First-principles data

NaBa3TaO6 in R-3c by DFT (r2SCAN) -> rms displacement at 298 K (O, c) 0.089 Å, rms displacement at 298 K (O, perpendicular to c) 0.098 Å
Pb2TeO5 in C2/c by DFT (r2SCAN) -> rms displacement at 298 K (Pb, a) 0.103 Å, rms displacement at 298 K (Pb, b) 0.103 Å, rms displacement at 298 K (Pb, c) 0.089 Å, rms displacement at 298 K (Te, a) 0.078 Å, rms displacement at 298 K (Te, b) 0.073 Å, rms displacement at 298 K (Te, c) 0.067 Å
Al4CO4 in Cmc2_1 by DFT (r2SCAN) -> rms displacement at 298 K (O, a) 0.070 Å, rms displacement at 298 K (O, b) 0.080 Å, rms displacement at 298 K (O, c) 0.077 Å
LiSrAs in Pnma by DFT (r2SCAN) -> rms displacement at 298 K (As, a) 0.095 Å, rms displacement at 298 K (As, b) 0.086 Å, rms displacement at 298 K (As, c) 0.102 Å